First-principles data

compound & symmetry & method & remark & harmonic heat capacity at 298 K by r2SCAN [J/(mol K)] \\
\hline
LiO2 & R-3m & r2SCAN, harmonic, at constant volume & - & 57.6 \\
HfP$_{2}$S$_{6}$ & Fdd2, orthorhombic & r2SCAN+rVV10, harmonic, at constant volume & - & 188.1 \\
Cu$_{6}$InO$_{8}$ & Fm$\bar{3}$m, cubic & r2SCAN, harmonic, at constant volume & - & 291 \\
InSBr & Pbca, orthorhombic & r2SCAN+rVV10, harmonic, at constant volume & relaxed again to a c axis 18% shorter than its try's & 69.9 \\